Calculated properties

1. Al$_{2}$Se$_{2}$S [No. 8]: rVV10 volume of the conventional unit cell 450.2 Å³, number of atoms in the cell 20
2. SnGe4Si [C2]: optB88-vdW volume of the conventional unit cell (Z = 4) 562.8 Å³
3. PtCo$_{3}$Ag$_{3}$Cu [No. 115]: PBEsol volume of the conventional unit cell (8 atoms) 108.0 Å³
4. Ba$_{2}$Ti$_{3}$Se$_{8}$ [No. 12]: r2SCAN+rVV10 volume of the conventional unit cell 727.5 Å³, number of formula units Z 2, volume per atom 27.98 Å³
5. Hf2Nb2S5 [P3m1]: r2SCAN+rVV10 volume of the conventional unit cell (9 atoms) 156.6 Å³, volume per atom 17.40 Å³
6. C9H7N5 [P-1]: HSE06+D3 volume of the conventional unit cell (42 atoms) 431.3 Å³, volume per atom 10.27 Å³
7. LiTl$_{2}$TiCl$_{6}$ [No. 164]: PET-OMat-S (machine-learned potential) volume of the conventional unit cell (10 atoms) 270.1 Å³
8. ScGaN2 [R-3m]: r²SCAN volume of the conventional unit cell (hexagonal axes) 250.8 Å³, number of atoms in the cell 24
9. Cu$_{7}$Fe [No. 139]: PBEsol volume of the conventional unit cell (16 atoms) 183.7 Å³, volume per atom 11.48 Å³
10. CsLiZrF$_{6}$ [No. 149]: r2SCAN+D3(BJ)-ATM volume of the conventional unit cell (Z = 1) 165.5 Å³
11. Li$_{4}$Ga$_{4}$S$_{4}$Te$_{3}$Se [No. 1]: HSE06 volume of the conventional unit cell 381.8 Å³, number of formula units Z 1
12. CoNiAgSb$_{4}$ [No. 12]: PBEsol volume of the conventional unit cell (Z = 4) 560.1 Å³
13. SiGeC$_{4}$N$_{8}$ [No. 215]: MACE-MPA-0 (machine-learned potential) volume of the conventional unit cell (14 atoms) 319.6 Å³
14. InGa$_{2}$N$_{3}$ [No. 186]: PBE volume of the conventional unit cell 158.0 Å³, number of formula units Z 2
15. La$_{2}$GaSe [No. 166]: PBEsol volume of the conventional unit cell (hexagonal axes) 343.8 Å³, number of atoms in the cell 12, volume per atom 28.65 Å³
16. Au7Sn2C [C2/m]: r²SCAN volume of the conventional unit cell (120 atoms) 2348 Å³
17. MnPdSb$_{4}$ [No. 10]: r²SCAN volume of the conventional unit cell 144.5 Å³, number of formula units Z 1
18. CdVAsO6 [P-1]: PBEsol volume of the conventional unit cell 209.2 Å³, number of atoms in the cell 18, volume per atom 11.62 Å³
19. Dy$_{5}$Hg$_{2}$Bi [No. 140]: r²SCAN volume of the conventional unit cell (32 atoms) 890.2 Å³, volume per atom 27.82 Å³
20. Cu$_{3}$SbTe$_{4}$ [No. 42]: PBEsol volume of the conventional unit cell (32 atoms) 871.4 Å³
21. Al$_{2}$Ga$_{2}$PSb$_{3}$ [No. 38]: PET-OMAD-S (machine-learned potential) volume of the conventional unit cell 423.6 Å³, number of atoms in the cell 16
22. Co$_{5}$Ag$_{3}$ [No. 25]: EAM (force field) volume of the conventional unit cell 108.7 Å³, number of atoms in the cell 8
23. Rb$_{2}$Ca(SeO$_{3}$)$_{2}$ [No. 166]: r²SCAN volume of the conventional unit cell (hexagonal axes, 33 atoms) 582.1 Å³
24. MgPtGa [I4mm]: PET-OMat-S (machine-learned potential) volume of the conventional unit cell 97.66 Å³, number of atoms in the cell 6